{"compound": "intermetallic Y₄Pd₂Zn₅", "space_group": "P2/m, monoclinic", "method": "r2SCAN", "ρ × λ (worst axis) [×10⁻¹⁶ Ω m²]": 22.2}